| crystal | symmetry | system | theory | average volume per atom [Å³/atom] |
|---|---|---|---|---|
| TaAsP | #8 | - | HSE06 | 16.8 |
| Ba2Ag5Zn5 | #38 | - | r²SCAN+rVV10 | 21.0 |
| Y2SiTe | #123 | - | r2SCAN | 27.3 |
| Sr4AgF10 | #166 | - | r2SCAN | 15.6 |
| Al2GeS | I-42d | at 4 GPa | PET-OMAD-S (machine-learned potential) | 20.6 |
| Sr2CaPt4Sn3 | #115 | - | r2SCAN | 23.9 |
| SrY2Ag3 | P4/mmm | - | r2SCAN | 25.5 |
| Zr4Ni2Ga5 | P2/m | - | r2SCAN | 17.2 |